First-principles data

Formula, Symmetry, System, Method, Theoretical E_g^dir [eV]
Ag₂GeS₂Se₂Zn, Fmm2, -, B1WC, 1.033
CaWO4, I41/amd, "(100) surface, 3.7 Å film", HSE06, 6.149